Computed values

compound & symmetry & method & conventional cell volume [Å³] & number of formula units Z \\
\hline
Co2NiGe3 & P4/mmm & PET-OMat-S (machine-learned potential) & 76.34 & 1 \\